DFT results

harmonic phonons in HSE06 (as a correction to r²SCAN's) run on rutile GeO2 (P42/mnm), element: Ge finished: HSE06-calculated single-axis √⟨u²⟩ of Ge at T = 0 K = 0.0314 angstrom, HSE06-calculated single-axis √⟨u²⟩ of Ge at T = 298 K = 0.049 angstrom